Computed values

We ran r²SCAN+rVV10+SOC on BiPd2Ca2 in P4/mbm and found that its volume of the unit cell is 227.1 Å³, its number of atoms in the cell is 10 and its volume per atom is 22.71 Å³.

We ran LDA on Mo5Ta in Cmmm and found that its volume of the unit cell is 185.0 Å³, its number of atoms in the cell is 12 and its volume per atom is 15.42 Å³.